[DFT (LDA)] Sn₄Pb₂Se₅Te (space group P3m1): unit-cell volume = 322.6 Å³, number of formula units Z = 1, volume per atom = 26.89 Å³
[DFT-r2SCAN] Sc₃O (space group P6₃22): unit-cell volume = 144.1 Å³, number of atoms in the cell = 8